{"compound": "CoPt2Cu", "space_group": "P4/mmm", "method": "GGA-PBEsol", "bulk modulus B [GPa]": 239}